| Compound | Symmetry | Theory | Unit cell volume (Z = 1) [Å³] |
|---|---|---|---|
| CrP | P-6m2 | DFT-r2SCAN | 24.18 |